Calculated properties

Q: What does r2SCAN give for Hf5Pb (Cmmm) (on the lattice of Nb5Pb)?
A: The electronic density of states near the Fermi level (within about 0.2 eV) is 1.161 states/eV per atom.

Q: What does BEEF-vdW give for the (0 0 1) surface plane of Y3Co intermetallic (Pnma, orthorhombic) (9.3 Å film)?
A: The electronic density of states near the Fermi level (within about 0.2 eV) is 1.378 states/eV per atom.